DFT results

When Ca₂RhCuSn₄ intermetallic (space group Amm2) is calculated with DFT (r2SCAN), the mean imaginary part of the interband dielectric function from 800 to 2500 nm is 28.
When the lanthanum iridium palladium phosphide La₂IrPdP₂ (space group P-6m2) is calculated with DFT (r2SCAN), the mean imaginary part of the interband dielectric function from 800 to 2500 nm is 25.
When the strontium magnesium gallium germanide SrMgGaGe₂ (space group I-4m2) is calculated with DFT (r2SCAN), the mean imaginary part of the interband dielectric function from 800 to 2500 nm is 16.
We ran DFT (r2SCAN) on Rh₃Ir₄ intermetallic (space group I4/mmm) and found that its mean imaginary part of the interband dielectric function from 800 to 2500 nm is 69.
We ran DFT (r2SCAN) on the niobium manganese silicide Nb₂MnSi₃ (space group P6₃/mmc) and found that its mean imaginary part of the interband dielectric function from 800 to 2500 nm is 38.
When the gadolinium gallium germanide Gd₂GaGe (space group Amm2) is calculated with DFT (r2SCAN), the mean imaginary part of the interband dielectric function from 800 to 2500 nm is 11.